Computed values

VSe₅ [Cmcm, orthorhombic], at 300 K
functional: r2SCAN+rVV10
remark: metallic, and in good metals electrons carry most of the heat; the lattice part leaves out scattering by electrons, so may be too high
lattice thermal conductivity (a): 8.6 W/(m K)
lattice thermal conductivity (b): 1.1 W/(m K)
lattice thermal conductivity (c): 3.7 W/(m K)

LiBa5Nb4O15 [R-3m]
functional: r2SCAN
density: 6.23 g/cm³
energy above competing phases: 2 meV/atom
cohesive energy: 6.34 eV/atom
states at Fermi level: 0.11 per eV per atom

Fr3Rb2Br5 [C2/m]
functional: r2SCAN with spin–orbit coupling
valence spin splitting: 0.00 meV
valence spin splitting coefficient α: 0.00 eV Å
conduction spin splitting: 0.00 meV
conduction spin splitting coefficient α: 0.00 eV Å

Pu₄MoO₁₀ [R-3m, rhombohedral]
functional: r2SCAN
formation energy: -3.22 eV per atom

Ti₂Cu₂AuZn₂ [R-3m, rhombohedral]
functional: r2SCAN
mean Bader charge (Ti): 1.20 e
mean Bader charge (Cu): -0.58 e
mean Bader charge (Au): -1.21 e
mean Bader charge (Zn): -0.02 e

VCo₃ [P6₃/mmc, hexagonal]
functional: rVV10
spin moment of V: 0.00 μB
spin moment of Co: 0.00 μB

CaNiAgGe2 [I-4m2]
functional: r2SCAN
field gradient's asymmetry (Ag): 0.00
field gradient Vzz (Ge): 4.87 ×10²¹ V/m²
field gradient's asymmetry (Ge): 0.58
quadrupole coupling size (Ge): 23.1 MHz
highest NQR line (Ge): 3.74 MHz

Zr6Cu5Zn [Immm]
functional: r2SCAN
volume: 17.6 Å³ per atom

CrRu2Zn [P4/mmm]
functional: r2SCAN
site moments (Cr): 1.58 μB
site moments (Ru): -0.36 μB

wurtzite-stannite Cu₂HgGeS₄ [Pmn2₁, orthorhombic]
functional: HSE06
calculated least direct gap: 1.23 eV
density: 5.43 g/cm³
energy above competing phases: -20 meV/atom
experimental value: band gap 1.6 eV (high-temperature orthorhombic), density 5.526 g/cm³ (wurtz-stannite, 300 K, X-ray)

tolbachite (CuCl₂) [C2/m, monoclinic]
functional: r2SCAN+rVV10
rms displacement along one axis at 298 K (Cu): 0.139 Å
rms displacement along one axis at 298 K (Cl): 0.138 Å

KBiCrCl₆ [C2/c, monoclinic]
functional: r2SCAN+U+rVV10 shifted to the HSE06 gap
refractive index at long wavelengths: 1.79
electronic permittivity: 3.20
refractive index at 589 nm: 1.83
birefringence at long wavelengths: 0.054
birefringence at 589 nm: 0.061
Abbe number: 28

MnPaSi₂O₈ [I-4m2, tetragonal]
functional: HSE06
sizes of the largest moments within atomic spheres (Mn): 3.60 μB

NaSi19C18H15 [P1]
functional: derived from HSE06, and from the study of self-trapping (r2SCAN+rVV10, with the carrier's self-interaction removed), with any spin-orbit correction
calculated band gap, with any spin-orbit shift, less the depth of the self-trapped hole's level: 1.27 eV

Ca₄TiN₄ [P-1, triclinic]
functional: r2SCAN
mean phonon frequency (Ca): 218 cm-1
mean phonon frequency (Ti): 351 cm-1
mean phonon frequency (N): 420 cm-1

WNiCu₂ [P4mm, tetragonal]
functional: r2SCAN
density: 12.46 g/cm³
mean distance to the nearest neighbour: 2.519 Å
lattice constant a: 2.625 Å
lattice constant c: 7.151 Å
mean distance from the W site to its 12 nearest neighbours: 2.651 Å

La₃Ru₂Ga₉ [Immm, orthorhombic]
functional: r2SCAN
interband ε2 (3 eV): 16
interband ε2 (5 eV): 11

P₂Te₂O₉ [Cc, monoclinic], substitutional Sn on the Te site (Sn_Te), site 4a at 0.03 0.47 0.06
functional: r2SCAN with HSE06 band edges
remark: further charges may be stable
transition level above valence band (0/-1): 3.21 eV
transition level below conduction band (0/-1): 1.86 eV
transition level above valence band (-1/-2): 3.27 eV
transition level below conduction band (-1/-2): 1.80 eV

La₃Zn₈In₃ [Immm, orthorhombic]
functional: r2SCAN
volume: 21.3 Å³ per atom

Mg₂FeCoGe₂ [Ibam, orthorhombic]
functional: r2SCAN
mean spins with what they induce (Fe): 2.38 μB
mean spins with what they induce (Co): 1.41 μB

Ba₂FeSbO₆ [Fm-3m, cubic]
functional: r2SCAN+U
calculated band gap: 2.36 eV

BaFeRhAs2 [I-4m2]
functional: r2SCAN with spin–orbit coupling
orbital moments (spins along [110], Fe): 0.073 μB
orbital moments (spins along [110], Rh): 0.012 μB

NaSc₆RuI₁₂ [R3, rhombohedral]
functional: r2SCAN+rVV10
volume: 35.7 Å³ per atom

BaRu2Sb2 [I4/mmm]
functional: PBEsol
lowest optical phonon at the zone centre (negative if imaginary): 88.21 cm⁻¹
resistivity from phonons at 300 K (in the basal plane): 38.78 μΩ cm
resistivity from phonons at 300 K (along c): 15.31 μΩ cm
electron-phonon coupling constant λ: 0.186
electrons' mean free path at 300 K: 12.28 nm

HfB [Cmcm, orthorhombic]
functional: r2SCAN
volume: 12.9 Å³ per atom

Cs₃TiOF₅ [I4mm, tetragonal]
functional: r2SCAN
distance to the next valence band: 0.00 eV

Cu₂Sn [P4/nmm, tetragonal]
functional: r2SCAN
mean Bader charge (Cu): -0.15 e
mean Bader charge (Sn): 0.29 e

BiAl₂Se₄ [P4/nnc, tetragonal], interstitial H (Hᵢ), in the growth that favours it most
functional: r2SCAN+rVV10 with HSE06 band edges
formation energy with Fermi level in mid gap: 1.74 eV

ZrNb₃In₂C₂ [P3m1, trigonal]
functional: r2SCAN
elastic constant (C11): 295 GPa
elastic constant (C12): 89.9 GPa
elastic constant (C13): 97.5 GPa
elastic constant (C33): 276 GPa
elastic constant (C44): 102 GPa
elastic constant (C14): -0.5 GPa

MnAl₂ [P4/mmm, tetragonal]
functional: PET-OMat-S (machine-learned potential)
elastic constant C44: 65.21 GPa
Poisson's ratio (Hill average): 0.210
longitudinal speed of sound in a polycrystal: 7.043 km/s
transverse speed of sound in a polycrystal: 4.265 km/s
elastic Debye temperature: 556.9 K

BaAg₆In₁₂ [R-3m, rhombohedral]
functional: r2SCAN
colour CIELAB (L*): 92
colour CIELAB (a*): 1
colour CIELAB (b*): 2
colour CIELAB (C*): 2

ordered RhGa₀.₅Al₀.₅ [P4/mmm, tetragonal]
functional: r2SCAN
mean Bader charge (Rh): -1.37 e
mean Bader charge (Ga): 0.65 e
mean Bader charge (Al): 2.09 e